Calculated properties

AgAs2Ba2Cu (Pmma)
functional: r2SCAN+rVV10
volume of the unit cell: 312.8 Å³
number of atoms in the cell: 12

Cu3In (Pm-3m)
functional: PET-MAD-S 1.6 (machine-learned potential)
volume of the unit cell: 55.35 Å³
number of atoms in the cell: 4

CuAlTe2 (Pm)
functional: rVV10
volume of the unit cell (4 atoms): 108.1 Å³

AsIn4Sb3 (P-43m)
functional: PET-OMat-S+D3(BJ) (machine-learned potential)
unit-cell volume: 267.2 Å³
number of formula units Z: 1
volume per atom: 33.40 Å³

AsLaOZn (R-3m)
functional: r²SCAN
cell volume (hexagonal axes, 24 atoms): 467.7 Å³

GeP4S7 (P-3m1)
functional: rev-vdW-DF2
unit-cell volume: 219.9 Å³
number of atoms in the cell: 12
volume per atom: 18.32 Å³

Cr2O5Ti (C2/c)
functional: r2SCAN+U
unit cell volume (32 atoms): 326.4 Å³

NbPt3Ta (Cmcm)
functional: WC
unit cell volume (Z = 4): 317.0 Å³

Na2PbNiO4 (C2/c)
functional: r²SCAN
unit cell volume: 376.0 Å³
number of formula units Z: 4
volume per atom: 11.75 Å³

SrAl2Si2 (P-3m1)
functional: SCAN
unit cell volume: 112.7 Å³
number of formula units Z: 1
volume per atom: 22.54 Å³

HfPtIn5 (P4/mmm)
functional: r2SCAN+rVV10
volume of the conventional unit cell: 152.5 Å³
number of formula units Z: 1

CrF11Hf2Na (P-1)
functional: r2SCAN+U
unit cell volume (Z = 1): 215.7 Å³
volume per atom: 14.38 Å³

CoPtSi2 (Pmc21)
functional: AM05
cell volume V (Z = 2): 103.7 Å³

O2Si (Cmcm)
functional: LDA
unit cell volume (Z = 12): 635.3 Å³

Ba3Rh (Cmcm)
functional: r²SCAN
volume of the unit cell (Z = 4): 702.8 Å³

Ga4Pt2ScY (Amm2)
functional: r²SCAN
volume of the unit cell: 281.6 Å³
number of atoms in the cell: 16
volume per atom: 17.60 Å³

CH5NO2 (Pc)
functional: HSE06+D3(BJ)
volume of the unit cell: 161.8 Å³
number of formula units Z: 2

Au7Ru (I4/mmm)
functional: SevenNet-0 (machine-learned potential)
remark: doubtful
conventional cell volume: 284.4 Å³
number of formula units Z: 2

Cd3Mg2O6Zn (C2)
functional: r²SCAN
cell volume V (24 atoms): 406.9 Å³
volume per atom: 16.95 Å³

O5Ta2 (Pmmn)
functional: GGA-PBE
conventional cell volume (Z = 2): 198.6 Å³

AuBr6CuK2 (P21/c)
functional: r2SCAN+rVV10
cell volume (Z = 2): 584.6 Å³

AgF2HLi2 (P-3m1)
functional: WC
unit cell volume: 61.00 Å³
number of formula units Z: 1

Bi2Ge2S5 (P-3m1)
functional: r2SCAN+rVV10
unit-cell volume (9 atoms): 208.9 Å³

KNb2O6Sr (P4/mmm)
functional: r²SCAN
volume of the unit cell (10 atoms): 129.4 Å³

Ge3PbSi2 (Imm2)
functional: GGA-PBEsol
cell volume V: 289.2 Å³
number of formula units Z: 2

MgSeTe3Zn3 (P3m1)
functional: PET-MAD-S 1.6 (machine-learned potential)
volume of the conventional unit cell: 226.0 Å³
number of formula units Z: 1

Al2O6PbZr (P4/mmm)
functional: SCAN
unit cell volume: 100.7 Å³
number of atoms in the cell: 10

BaLaMgNbO6 (F-43m)
functional: r²SCAN
volume of the unit cell (Z = 4): 520.8 Å³

EuHg (R-3m)
functional: GGA-PBEsol
volume of the unit cell (hexagonal axes): 187.7 Å³
number of formula units Z: 3

BeNaP (P63/mmc)
functional: r²SCAN
volume of the unit cell (Z = 2): 102.3 Å³

MgPb5Se2Te4 (P3m1)
functional: GAM
cell volume V (12 atoms): 509.6 Å³
volume per atom: 42.47 Å³

HfPtSn (F-43m)
functional: MS2
cell volume: 250.0 Å³
number of formula units Z: 4